hexagonal HfNbN2 (hafnium niobium nitride) [P63/mmc, hexagonal] by PET-MAD-S 1.6 (machine-learned potential) -> volume of the unit cell (8 atoms) 89.45 Å³
tetragonal PdNi4AlP (palladium nickel aluminum phosphide) [P4/mmm, tetragonal] by SevenNet-0 (machine-learned potential) -> volume of the unit cell (Z = 1) 85.24 Å³
cubic Rb2AgLaCl6 (rubidium silver lanthanum chloride) [Fm-3m, cubic] by r2SCAN -> volume of the unit cell 1294 Å³, number of formula units Z 4, volume per atom 32.36 Å³
trigonal NaK3Te2O8 [P-3m1, trigonal] by r2SCAN -> volume of the unit cell 242.8 Å³, number of formula units Z 1, volume per atom 17.34 Å³
Y5NiAu4 [P4/mmm] by PBEsol -> volume of the unit cell (10 atoms) 216.6 Å³
orthorhombic CuAlF5 (copper aluminum fluoride) [Immm, orthorhombic] by MACE-MPA-0 (machine-learned potential) -> volume of the unit cell (Z = 2) 167.2 Å³, volume per atom 11.94 Å³
rhombohedral V2CTe2 [R-3m, rhombohedral] by r2SCAN+rVV10 -> volume of the unit cell (hexagonal axes) 266.7 Å³, number of atoms in the cell 15
orthorhombic GdMnGe (gadolinium manganese germanide) [Pnma, orthorhombic] by r2SCAN -> volume of the unit cell 245.5 Å³, number of atoms in the cell 12, volume per atom 20.46 Å³
tetragonal GaAlP2 (gallium aluminum phosphide) [P-4m2, tetragonal] by GFN1-xTB (tight binding) -> volume of the unit cell 87.67 Å³, number of formula units Z 1, volume per atom 21.92 Å³
rhombohedral Sc2HfN2 (scandium hafnium nitride) [R-3m, rhombohedral] by BEEF-vdW -> volume of the unit cell (hexagonal axes, Z = 3) 214.2 Å³
triclinic Na7Ti13O26 (sodium titanium oxide) [P-1, triclinic] by r2SCAN -> volume of the unit cell 550.2 Å³, number of formula units Z 1
SnO2 [P3221] by PBEsol -> volume of the unit cell (Z = 3) 148.0 Å³, volume per atom 16.45 Å³